Simulation summary

formula, symmetry, theory, remark, total spin moment [μB/formula unit]
Ga₃La₃O₁₂Sc₂, No. 230, r²SCAN, -, 0.00
NaS₂Tl, No. 33, r2SCANh, -, 0.00
GaSn₃Zr₅, No. 193, PBEsol, -, 0.00
AlFe₃, No. 225, r²SCAN, -, 7.43
HfN₃Sm₂, No. 71, r²SCAN, 4f moments left out, 0.00
NaTe₂Tl, No. 140, HSEsol, -, 0.00
F₉NpRb₅, No. 36, r2SCAN+U, -, 3.0
rutile NiF2, P42/mnm, HSE06, -, 0.00